DFT results

crystal	space group	method	result
Ge3SiW2	#38	DFT-PBEsol	volume of the unit cell 174.2 Å³; number of formula units Z 2
InO6Sb3	#4	r2SCAN+rVV10	volume of the conventional unit cell 341.2 Å³; number of formula units Z 2
H2ILa	#166	r2SCAN+D3(BJ)	cell volume V (hexagonal axes, 24 atoms) 498.0 Å³; volume per atom 20.75 Å³
BaPbS2O6	P21/m	SevenNet-l3i5 (machine-learned potential)	unit cell volume (Z = 2) 331.2 Å³
AuMg4Pt	#123	DFT-r2SCAN	unit cell volume 125.7 Å³; number of atoms in the cell 6
Ag2Au5	#15	DFT-r2SCAN	volume of the conventional unit cell 489.7 Å³; number of formula units Z 4; volume per atom 17.49 Å³
AuMg8Rh2	#12	MACE-MPA-0 (machine-learned potential)	volume of the conventional unit cell 407.8 Å³; number of formula units Z 2
HfSiZr	#139	WC	cell volume V 225.9 Å³; number of formula units Z 4; volume per atom 18.82 Å³
MgSe16W4Zn3	#5	DFT-PBEsol	unit-cell volume 1128 Å³; number of formula units Z 2
gadolinia (Gd2O3)	#167	DFT-PBE	cell volume V (hexagonal axes, 30 atoms) 466.5 Å³
CoSi2V5	#115	DFT-r2SCAN	cell volume V (8 atoms) 98.40 Å³
Rh2SnY	#139	vdW-DF2	unit-cell volume (8 atoms) 161.4 Å³
C15b AuBe5	-	DFT-r2SCAN	conventional cell volume (24 atoms) 229.3 Å³; volume per atom 9.554 Å³
MoNbW	#156	SevenNet-l3i5 (machine-learned potential)	cell volume V 49.99 Å³; number of atoms in the cell 3; volume per atom 16.66 Å³
chalcopyrite ZnSnP2	I-42d	DFT-r2SCAN	unit cell volume (Z = 4) 361.6 Å³
GeMn2S4	#62	DFT-r2SCAN	unit cell volume 566.7 Å³; number of atoms in the cell 28